Simulation summary

| Formula | Space group | Functional | Mean distance from the Ta site to its 4 nearest neighbours [Å] |
|---|---|---|---|
| ordered TaGe0.75Sn0.25 | Pm | DFT-r2SCAN | 2.782 |